Computed values

[DFT-r2SCAN] CaMg3Ir (P2_1/m): plasma frequency = 4.03 eV, Fermi-surface rms average of vF = 5.94 ×10⁵ m/s, ρ0λ product = 18.9 ×10⁻¹⁶ Ω m², lowest plasma frequency ωp = 3.44 eV, largest principal plasma frequency = 4.95 eV, best-axis ρλ = 13.3 ×10⁻¹⁶ Ω m²
[r²SCAN, from the Fermi surface] CuZnGa4 (P4/mmm): average unscreened plasma frequency = 7.32 eV
[r²SCAN+U] LuMnF6 (I4/mmm): magnetization M = 0.00 μB/atom
[DFT-r2SCAN] SrCaCu (C2/m): width of the hyperbolic frequency range = 0.00 eV, mean imaginary dielectric constant ε₂ due to interband transitions at wavelengths of 800 to 2500 nm = 33
[DFT-r2SCAN] YFeSi (P4/nmm): maximum local magnetic moment = 2.76 Bohr magnetons, spontaneous magnetization = 0.63 T, absolute DOS spin polarization at EF = 20 %, energy of the lowest non-ferromagnetic order relative to the ferromagnetic state = 7 meV per magnetic atom
[mBEEF] LuOBr, freestanding sheet, parallel-stacked bilayer, Br on top of Lu: ionisation energy = 7.79 eV
[DFT-r2SCAN] MnNi2Al5 (I4/mmm): d ln μ/d ln V of the magnetic moment μ = 1.62, bulk modulus = 127 GPa
[r²SCAN+rVV10] Cd3Te2Se (Cc): G = 13.9 GPa, Young modulus = 37.9 GPa, ν = 0.36, crystal density = 5.74 g/cm^3, bulk modulus = 46.1 GPa, AU = 1.1
[r²SCAN+U] NaMnP2O7 (P2_1): energy above the ground-state hull = 0.0 meV atom⁻¹, crystal density = 3.16 g/cm^3
[LDA+SOC] BaTaO3 (Pm-3m): DOS near EF (about ±0.2 eV) = 0.221 states/eV per atom
[DFT-r2SCAN] Ti8Ta (I4/mmm): λ_dip (reflectance) = 420 nm, dip reflectivity R_dip = 49 %
[r²SCAN+rVV10] C12H12I3N2Sb (P-1): conduction-band effective mass = 2.30 m0
[r²SCAN+SOC] (1 1 1)-oriented CmPd3 surface (Pm-3m), 4.7 Å slab (remark: not the ground state): calculated VBM–CBM gap = 0.00 eV
[PET-MAD-S 1.6 (machine-learned potential)] AgCdIrH6 (F-43m) (remark: without LO-TO splitting): highest-frequency Γ mode without LO–TO splitting = 2119 cm⁻¹
[r²SCAN shifted to the HSE06 gap] Sr2Pb2EuCu3O8 (P4/mmm): n∞ = 2.50, electronic dielectric constant = 6.25, refractive index at 589 nm = 3.17, long-wavelength birefringence = 0.245, 589 nm birefringence = 0.682, direct absorption edge (α = 1 μm⁻¹) = 1.97 eV
[r²SCAN with spin–orbit coupling] NiP (Pbca), electrons as charge carriers (remark: The undoped crystal's own electrons and holes change the coefficient by 10 μV/K or more up to 10²¹ per cm³ at 300 K, up to 10²¹ at 600 K and up to 10²¹ at 900 K, and the second set's often at heavier doping and lower temperature too. Those values hang on the overlap, and on giving electrons and holes the same relaxation time. r2SCAN can close a real gap. HSE06 gives these bands no gap): (PF/τ)_max (300 K) = 0.79 ×10¹⁰ W/(m K² s), (PF/τ)_max (600 K) = 3.0 ×10¹⁰ W/(m K² s), (PF/τ)_max (900 K) = 4.7 ×10¹⁰ W/(m K² s)
[DD-RSH-CAM with spin-orbit coupling] GaAlO3 (I-4m2): calculated DD-RSH-CAM minimum direct gap minus fundamental gap = 0.30 eV
[r²SCAN with spin–orbit coupling] Cs3Sb2I9 (P63/mmc): valence-band spin splitting = 0.00 meV, linear spin-splitting coefficient for holes = 0.00 eV Å, SOC-induced conduction-band spin splitting = 0.00 meV, spin-splitting coefficient α for conduction electrons = 0.00 eV Å
[r²SCAN+rVV10] Y4GaGeTe2 (P2/m): 44 component of the elastic stiffness tensor in Voigt notation = 53.8 GPa, 55 component of the elastic stiffness tensor in Voigt notation = 53.9 GPa, 66 component of the elastic stiffness tensor in Voigt notation = 19.0 GPa, 15 component of the elastic stiffness tensor in Voigt notation = -23.5 GPa, 25 component of the elastic stiffness tensor in Voigt notation = 22.7 GPa, 35 component of the elastic stiffness tensor in Voigt notation = 0.4 GPa
[r²SCAN+rVV10] Cs3PaPu2Te6 (C2/m): plasma frequency = 0.26 eV, Fermi-surface rms average of vF = 0.28 ×10⁵ m/s, ρ0λ product = 230 ×10⁻¹⁶ Ω m², lowest plasma frequency ωp = 0.08 eV, largest principal plasma frequency = 0.35 eV, best-axis ρλ = 143 ×10⁻¹⁶ Ω m²
[DD-r²SCANH] BaO (F-43m): calculated VBM–CBM gap = 4.69 eV; vs measured: BaO (phase not stated): band gap = 3.98 eV (2 K, direct, at X)
[DFT-r2SCAN] Ba2PtAg3In4 (P-4m2): mean Bader effective charge QB of Ba = 1.31 e, mean Bader effective charge QB of Pt = -1.17 e, mean Bader effective charge QB of Ag = -0.63 e, mean Bader effective charge QB of In = 0.11 e
[r²SCAN+U] NaCrO(PO4) (C2/c): P–O nearest-neighbor distance = 1.54 angstrom, Cr–O nearest-neighbor distance = 1.78 angstrom, Na–O nearest-neighbor distance = 2.28 angstrom
[TM] SrLaO4 (Cm) (remark: doubtful: it includes the strain energy of another functional's geometry): E_f = -2.40 eV atom⁻¹
[r²SCAN+rVV10] TaSe (P2_1/m): cell volume per atom = 20.0 Å^3/atom
[r²SCAN+rVV10] Cs2RbNbTe4 (I-42m): energy above the ground-state hull = 55 meV atom⁻¹, cohesive energy of the solid = 3.38 eV atom⁻¹, crystal density = 4.40 g/cm^3, DFT+SOC formation energy = -0.976 eV atom⁻¹
[DFT-r2SCAN] Ba3Ta4O12 (Im-3m): interband part of Im ε(ω) at a photon energy of 3 eV = 0.08, interband part of Im ε(ω) at a photon energy of 5 eV = 2.9
[r²SCAN with spin–orbit coupling] KNOF2 (Pnma), electrons as charge carriers (remark: The electrons are so heavy that they may hop rather than move in bands, which the calculation assumes): Seebeck coefficient α for a doping density of 1e+18/cm³ at 900 K = -841 μV/K, Seebeck coefficient α for a doping density of 1e+19/cm³ at 900 K = -643 μV/K, Seebeck coefficient α for a doping density of 1e+20/cm³ at 900 K = -444 μV/K, Seebeck coefficient α for a doping density of 1e+21/cm³ at 900 K = -246 μV/K
[r²SCAN+rVV10] BiInS2 (C2/c): real permittivity ε′ at 633 nm = 5.7, imaginary part of the dielectric function at 633 nm = 3.3
[DFT-HSE06] NaLiCdO2 (P3m1): calculated VBM–CBM gap = 2.46 eV
[DFT-r2SCAN] Rb2Th(BO3)2 (R-3m): electric field gradient Vzz at Rb = 4.23 ×10²¹ V/m², ηQ(Rb) = 0.00, Rb quadrupolar coupling constant CQ (absolute value) = 13.6 MHz, highest NQR transition frequency for Rb = 6.82 MHz, electric field gradient Vzz at Th = -3.30 ×10²¹ V/m², ηQ(Th) = 0.00
[DFT-PBEsol] Ir2AsO6 (C2/m): E_f = -0.78 eV atom⁻¹